formula	symmetry	system	theory	remark	result	experimental value
orthorhombic cobalt hydrogencyanamide	Pnnm, orthorhombic	-	DFT-r2SCAN	-	3d-projected electron count per Co site in the occupied bands 7.3; mean energy of the filled cobalt 3d states measured from the valence band edge -2.27 eV; 2p-projected electron count per C site in the occupied bands 2.0; mean energy of the filled carbon 2p states measured from the valence band edge -5.77 eV; 2p-projected electron count per N site in the occupied bands 4.0; mean energy of the filled nitrogen 2p states measured from the valence band edge -5.29 eV	-
cubic dysprosium antimonide	Fm-3m, cubic	-	DFT-r2SCAN	-	minimum over directions of the r2SCAN phonon-limited resistivity ρ at 300 K 21.99 μΩ cm; resistivity anisotropy ρ_max/ρ_min (r2SCAN) 1.00; Ziman resistivity ρe-ph at T = 77 K 3.78 μΩ cm; temperature coefficient of resistivity (TCR) due to electron-phonon scattering at 300 K, calculated with r2SCAN 0.354 % per K; Drude momentum relaxation time at T = 300 K calculated with r²SCAN 41.3 fs; r2SCAN plasma frequency 2.32 eV	-
cubic Li-Y-Cu compound LiYCu4	F-43m, cubic	-	MACE-MPA-0 (machine-learned potential)	-	lowest zone-center optical phonon frequency (negative if imaginary) 103.2 cm^-1	-
monoclinic europium cobalt oxide (EuCo3O6)	C2/m, monoclinic	-	r2SCAN+U	-	net magnetic moment μ 0.60 Bohr magnetons per atom	-
trigonal lithium thallium manganese bromide (LiTl3Mn2Br9)	P-3m1, trigonal	-	DFT-HSE06	-	calculated single-spin-channel band gap 4.29 eV	-
Li2RhCl6	P21/c	-	DFT-r2SCAN	-	formation energy per atom -1.27 eV atom⁻¹	-
Pu2Te4O11Cl2	P-1	-	r2SCAN+U	-	formation energy per atom -1.89 eV atom⁻¹	-
Pr5C2Cl9	P-1	-	DFT-r2SCAN	-	elastic constant C45 -0.4 GPa; elastic constant C46 1.3 GPa; elastic constant C56 0.1 GPa	-
tetragonal Li-Zr-Pt-Cu compound Li5Zr6PtCu24	P-4m2, tetragonal	-	DFT-PBEsol	-	ρ 7.87 g/cm³; ΔE vs. competing phases 26 meV/atom; DOS at the Fermi level 0.59 per eV per atom	-
triclinic rubidium copper thorium chloride (RbCu2ThCl8)	P-1, triclinic	-	r2SCAN+U+rVV10	-	net magnetic moment μ 0.00 Bohr magnetons per atom	-
Ruddlesden-Popper ZrBa2O4	-	uniaxially strained by +3% along [001]	rigid-ion Morse (force field)	-	strain energy Es 7.753 meV/atom; applied uniaxial stress (σ > 0 for tension) 4.611 GPa	-
B2 CdAu	Pm-3m, cubic	-	DFT-PBEsol	-	ρ 14.07 g/cm³; ΔE vs. competing phases 9 meV/atom; DOS at the Fermi level 0.25 per eV per atom	CdAu (trigonal, P31m): density = 14.02 g/cm³ (298 K, X-ray density, X-ray diffraction)
TaNbCSe2	P3m1	-	r2SCAN+rVV10	-	Re εr at 633 nm wavelength 8.0; imaginary part of the dielectric constant at a wavelength of 633 nm 8.4	-
monoclinic cesium gallium phosphide (Cs3GaP2)	P2_1/c, monoclinic	-	DFT-HSE06	doubtful: it includes the strain energy of another functional's geometry	formation energy per atom -0.47 eV atom⁻¹	-
rhombohedral Zr-Rh-Ga compound ZrRh4Ga3	R-3m, rhombohedral	(0001) biaxial strain, ε = +1%	DFT-r2SCAN	-	cell volume per atom 14.7 Å3/atom	-
TiRh5	Cmmm	+1% uniaxial strain along [001]	DFT-PBEsol	-	lowest zone-center optical phonon frequency (negative if imaginary) 138.4 cm^-1	-